First-principles data

We ran DFT-r2SCAN on Ba6 N12 Ta1 Ti4 Zr1 (space group P21/m) and found that its unit cell volume is 791.5 Å³ and its number of atoms in the cell is 48.
When ScZr4TiGe4 (space group P4/m) is calculated with DFT-r2SCAN, the cell volume is 190.2 Å³ and the number of atoms in the cell is 10.
We ran TM on Ag3 As2 K3 (space group R-3m) and found that its conventional cell volume (hexagonal axes) is 636.2 Å³ and its number of formula units Z is 3.
We ran r2SCAN+rVV10 on Dy3 N4 Zr1 (space group Cmmm) and found that its unit cell volume is 218.7 Å³ and its number of atoms in the cell is 16.
We ran SOGGA on Ir3 O8 W1 (space group R-3) and found that its unit-cell volume (hexagonal axes) is 350.7 Å³ and its number of formula units Z is 3.
When La2Zr2O7 (space group Cmc21) is calculated with DFT-PBEsol, the volume of the conventional unit cell (Z = 4) is 641.7 Å³.
We ran DFT-PBE on Ge1 Sn1 Te2 (space group P4/mmm) and found that its cell volume V is 120.4 Å³ and its number of formula units Z is 1.
When B6 Na1 (space group Pm-3m) is calculated with DFT-r2SCAN, the unit cell volume (7 atoms) is 71.47 Å³.
We ran DFT-r2SCAN on Ba1 Cl1 Lu1 O2 (space group P4mm) and found that its unit cell volume is 111.5 Å³ and its number of formula units Z is 1.
When indium monoiodide (space group Cmcm) is calculated with vdW-DF2, the unit cell volume is 361.6 Å³ and the number of atoms in the cell is 8.
When Ba2 O9 Sr1 Ti3 (space group Cm) is calculated with SevenNet-l3i5 (machine-learned potential), the cell volume (30 atoms) is 394.0 Å³.
We ran MACE-MPA-0+D3(BJ) (machine-learned potential) on Ba2ZrTiO6 (space group Fm-3m) and found that its cell volume V (40 atoms) is 558.3 Å³ and its volume per atom is 13.96 Å³.
We ran DFT-PBEsol on ordered Al1.5In0.5O3 (space group Cm) and found that its unit cell volume (20 atoms) is 211.8 Å³.
We ran DFT-r2SCAN on Mn1 O4 Pb2 (space group P-421c) and found that its unit cell volume (Z = 8) is 851.8 Å³.
We ran DFT-r2SCAN on Ba2 O6 Sb1 Ta1 (space group P4/mmm) and found that its cell volume V is 151.1 Å³, its number of formula units Z is 1 and its volume per atom is 15.11 Å³.
We ran DFT-r2SCAN on HfNi6Sb (space group P4/mmm) and found that its volume of the unit cell (Z = 1) is 100.6 Å³.
We ran DFT-r2SCAN on Br2 Ca1 Cl2 Li2 (space group Cmmm) and found that its unit cell volume (Z = 2) is 336.5 Å³ and its volume per atom is 24.03 Å³.
We ran DFT-r2SCAN on LiBiO2 (space group I4mm) and found that its unit cell volume is 135.0 Å³ and its number of formula units Z is 2.
We ran DFT-PBE on Co3 In2 (space group R-3m) and found that its unit cell volume (hexagonal axes) is 465.1 Å³, its number of atoms in the cell is 30 and its volume per atom is 15.50 Å³.
We ran DFT-r2SCAN on V3W4Mo4 (space group C2/m) and found that its unit-cell volume is 331.5 Å³ and its number of atoms in the cell is 22.
We ran DFT-PBEsol on HgMg2S3 (space group Cm) and found that its unit cell volume (12 atoms) is 281.5 Å³.
We ran SevenNet-0 (machine-learned potential) on Al2 Lu1 O6 Y1 (space group Pmma) and found that its volume of the conventional unit cell is 205.6 Å³ and its number of atoms in the cell is 20.
When alpha-cesium orthomolybdate (space group Pnma) is calculated with DFT-r2SCAN, the volume of the conventional unit cell is 649.3 Å³ and the number of atoms in the cell is 28.
When half-Heusler titanium nickel stannide (space group F-43m) is calculated with DFT-r2SCAN, the volume of the unit cell is 206.0 Å³, the number of atoms in the cell is 12 and the volume per atom is 17.17 Å³.
When indium(II) sulfide (space group I4/mmm) is calculated with DFT-r2SCAN, the volume of the unit cell is 178.6 Å³ and the number of atoms in the cell is 8.
When LiHoGe2Te4 (space group Cmmm) is calculated with r2SCAN+rVV10, the unit cell volume (Z = 2) is 433.9 Å³ and the volume per atom is 27.12 Å³.
When Np2 O6 Tl1 (space group P4bm) is calculated with DFT-r2SCAN, the unit cell volume is 310.9 Å³ and the number of atoms in the cell is 18.
When cubic SrVO3 (space group Pm-3m) is calculated with DFT-HSE06, the volume of the conventional unit cell (Z = 1) is 56.55 Å³.
We ran rev-vdW-DF2 on I2 Se1 Y2 (space group R-3m) and found that its unit cell volume (hexagonal axes, Z = 3) is 466.9 Å³.
When Co3 Ga1 (space group I4/mmm) is calculated with SOGGA, the unit-cell volume is 87.42 Å³, the number of formula units Z is 2 and the volume per atom is 10.93 Å³.
When Br6 Ge2 Sn1 (space group C2/m) is calculated with r2SCAN+rVV10, the volume of the unit cell (Z = 2) is 555.2 Å³.
We ran DFT-PBEsol on Ti3CoRh2 (space group P4/mmm) and found that its unit-cell volume is 83.16 Å³, its number of formula units Z is 1 and its volume per atom is 13.86 Å³.